At the r2SCAN+rVV10 level, Cs3HF2 (I4/mmm) shows a m*_DOS (electrons) of 1.3 m_0, an effective density of states at the conduction band edge at 300 K of 3.8e+19 per cm³, a gap to the next-higher conduction band of 0.39 eV, a m_h* of 0.95 m_0, a hole DOS mass m_dh of 3.2 m_0 and an effective density of states at the valence band edge at 300 K of 1.4e+20 per cm³.